Calculated properties

When largely disordered VZr deposited on Al<sub>2</sub>O<sub>3</sub>, with 7 interfacial O atoms per nm² is calculated with r²SCAN (remark: a learned potential made the glass), the work function of the separated electrode is 3.844 eV.